Simulation summary

Zn2BeP2 in P4_2/nmc | an optimally tuned hybrid (PBE-based, with a spin-orbit correction) | theoretical excess of the least direct gap over the band gap, by the optimally tuned hybrid 0.00 eV
ZnCdSi2As4 in I-4 | an optimally tuned hybrid (PBE-based, with a spin-orbit correction) | theoretical excess of the least direct gap over the band gap, by the optimally tuned hybrid 0.00 eV
CaSbS2F in Pca2_1 | an optimally tuned hybrid (PBE-based, with a spin-orbit correction) | theoretical excess of the least direct gap over the band gap, by the optimally tuned hybrid 0.03 eV